First-principles data

With DFT (r2SCAN), we obtain for the Sr-In-Sn compound Sr₂In₃Sn in #8 a mean Sr Bader volume of 21.7 Å³, a mean In Bader volume of 33.3 Å³ and a mean Sn Bader volume of 38.2 Å³.